First-principles data

r²SCAN predicts that NiPd12Pt3 (P4/mmm) has a d_NN(Ni–Pd) of 2.69 Å, a d_NN(Pd–Pd) of 2.69 Å and a d_NN(Pd–Pt) of 2.75 Å.
r²SCAN gives Pd2SnAs (P2_1/c) a computed band gap with SOC of 0.00 eV.
r2SCAN+rVV10 predicts that C22H17N (C2) has an average atomic basin volume of carbon from Bader analysis of 11.1 Å³, an average atomic basin volume of hydrogen from Bader analysis of 6.6 Å³ and an average atomic basin volume of nitrogen from Bader analysis of 10.6 Å³.
r²SCAN gives MoSi2-type FeAl2 (I4/mmm) (remark: The state that began with all its spins parallel has lost its moments, and lies 18 meV per spin above this order in r2SCAN, which is far less than parallel spins do in the model. So its spins don't follow the model, and none of these values can be relied on) a Weiss temperature of -1450 K.
r2SCAN+U predicts that SrMn(BO3)2 (R-3) has a net magnetic moment μ of 0.00 μB/atom.
r2SCAN+U gives Ca2NiMnCm2O8 (Cm) an energy offset ΔE to the next same-spin valence band of 0.05 eV.
r2SCAN+rVV10 predicts that Rb3Ce3CdS8 (R-3m) has a formation energy from the elements of -1.77 eV per atom.
HSE predicts that C8H14O4 (P2_1/c) has a computed smallest direct gap of 5.01 eV and a computed band gap with SOC of 4.97 eV.